Computed values

BeZn3Cd4Mg8S16 in I-4m2, no. 119 was studied in r2SCANh, where its unit cell volume (64 atoms) equals 1407 Å³ and its volume per atom equals 21.99 Å³. Al3Ga3Y2N8 in Pm, no. 6 was studied in GGA-PBEsol, where its unit cell volume (16 atoms) equals 200.0 Å³. Within r2SCAN meta-GGA, RhIr4CuIn2B2 in P4/mbm is found to have a unit cell volume of 265.4 Å³ and a number of formula units Z of 2. Au2V in C2/m, no. 12 was studied in PET-OMat-S (machine-learned potential), where its unit cell volume equals 195.9 Å³ and its number of atoms in the cell equals 12. BePt4Pd6Co4 in I4/mmm, no. 139 was studied in GGA-PBEsol, where its unit cell volume (30 atoms) equals 395.4 Å³. Within GGA-PBEsol, H-phase Ti2CS is found to have a unit cell volume (8 atoms) of 96.69 Å³. Within r2SCAN meta-GGA, Sr3NBi in P6_3/mmc, no. 194 is found to have a unit cell volume of 296.7 Å³ and a number of atoms in the cell of 10. Within GGA-PBEsol, GaZn2Ti3 in P4/mmm, no. 123 is found to have a unit cell volume of 89.42 Å³ and a number of formula units Z of 1. sodium hexafluoroscandate in R3, no. 146 was studied in r2SCAN meta-GGA, where its unit cell volume (hexagonal axes) equals 399.0 Å³, its number of atoms in the cell equals 30 and its volume per atom equals 13.30 Å³. AlGaNP in P3m1, no. 156 was studied in SCAN+rVV10, where its unit cell volume (Z = 1) equals 61.60 Å³ and its volume per atom equals 15.40 Å³. Within r2SCAN meta-GGA, Mo3Al4 in I4/mmm is found to have a unit cell volume of 212.6 Å³, a number of formula units Z of 2 and a volume per atom of 15.18 Å³. Ir3ZrSc2 in Cmmm, no. 65 was studied in r2SCAN meta-GGA, where its unit cell volume (Z = 2) equals 204.6 Å³. InMgCa in P4/nmm, no. 129 was studied in DFT-LDA, where its unit cell volume (Z = 2) equals 157.5 Å³ and its volume per atom equals 26.24 Å³. Sr6ScCr(BO3)6 in R-3 was studied in r2SCAN+U, where its unit cell volume (hexagonal axes, Z = 3) equals 1143 Å³. Within MACE-MPA-0 (machine-learned potential), Sn2Fe3Nb2 in R3m, no. 160 is found to have a unit cell volume (hexagonal axes) of 329.1 Å³ and a number of formula units Z of 3. Within r2SCAN meta-GGA, MnLi2N2 in Ibam, no. 72 is found to have a unit cell volume (Z = 4) of 200.4 Å³. GeScInS4 in R3m was studied in rVV10, where its unit cell volume (hexagonal axes, Z = 3) equals 476.1 Å³. Within GGA-PBEsol, NbN in Fm-3m is found to have a unit cell volume (Z = 4) of 83.60 Å³. Within r2SCAN meta-GGA, W2AlLiN4 in Pnnm, no. 58 is found to have a unit cell volume of 145.0 Å³, a number of formula units Z of 2 and a volume per atom of 9.060 Å³. Within vdW-DF3-opt1, Zn2SnGeP4 in I-4 is found to have a unit cell volume of 339.0 Å³ and a number of formula units Z of 2. SnHfS2Se2 in P2/m, no. 10 was studied in PET-OMAD-S+D3(BJ) (machine-learned potential), where its unit cell volume equals 133.1 Å³ and its number of atoms in the cell equals 6. Within r2SCAN+rVV10, PdK2Br2Cl2 in Cmmm, no. 65 is found to have a unit cell volume of 418.2 Å³ and a number of atoms in the cell of 14. Within PET-MAD-S 1.6 (machine-learned potential), InCd in Cmmm, no. 65 is found to have a unit cell volume of 285.7 Å³ and a number of formula units Z of 6. Within r2SCAN meta-GGA, Au2ZnNa2Te3 in P6_3mc, no. 186 is found to have a unit cell volume (16 atoms) of 437.4 Å³. Bi2AlCrO6 in Pc was studied in r2SCAN+U, where its unit cell volume equals 231.4 Å³ and its number of formula units Z equals 2. Within rev-vdW-DF2, Bi2Sb4Se9 in P-1 is found to have a unit cell volume (Z = 1) of 416.9 Å³ and a volume per atom of 27.79 Å³. Au2Y in I4/mmm, no. 139 was studied in GGA-PBE, where its unit cell volume equals 127.6 Å³, its number of formula units Z equals 2 and its volume per atom equals 21.27 Å³. Within SCAN+rVV10, InRb2CsBr3Cl in Pm, no. 6 is found to have a unit cell volume of 316.5 Å³, a number of atoms in the cell of 8 and a volume per atom of 39.57 Å³. Within DFT-LDA, CuAgBr6 in P312, no. 149 (remark: doubtful: it relaxed to a cell whose proportions differ from the given one's by over 8%) is found to have a unit cell volume (Z = 1) of 187.0 Å³. Within PET-OMAD-S (machine-learned potential), La4SbP2Te in P2/m, no. 10 is found to have a unit cell volume (Z = 1) of 240.1 Å³. Within r2SCAN meta-GGA, potassium metavanadate in Pbcm, no. 57 is found to have a unit cell volume of 313.4 Å³ and a number of atoms in the cell of 20. Within SevenNet-l3i5 (machine-learned potential), Ti3Hf2CN4 in R-3m, no. 166 is found to have a unit cell volume (hexagonal axes, Z = 3) of 318.7 Å³.